Calculations on orthorhombic LaYPdZn in Amm2 with optB88-vdW yield a volume per atom of 24.6 Å^3/atom.

Calculations on the (110) face of tetragonal In<sub>2</sub>SbP in I-42d with r²SCAN yield a surface ionization energy of 5.07 eV.